Calculated properties

r²SCAN run on V2Au3Sb4 (space group P63/mmc) finished: net magnetization = 0.00 μB per atom
r²SCAN run on Na5InS4 (space group P21/m), at 300 K finished: force from third-order IFCs as % of that from second-order IFCs at classical thermal displacements = 26, % of heat-carrying phonon scattering from 4ph processes = 20, tunnelling contribution as a percentage of thermal conductivity = 36
r²SCAN+rVV10 run on Ca2AtBr3 (space group R-3m) finished: single-layer thickness (outermost atoms, center to center) = 4.06 Å, layer strain upon isolation from the bulk = 0.0 %, interlayer distance in the bulk crystal = 6.69 Å, minimum interlayer atom–atom distance = 4.04 Å
r²SCAN run on AuCr4S8 (space group F-43m) finished: theoretical density = 4.53 g cm⁻³